Simulation summary

formula	symmetry	theory	spin polarization ratio at the Fermi level [%]
RuCrP2	Cmc2_1	DFT-r2SCAN	97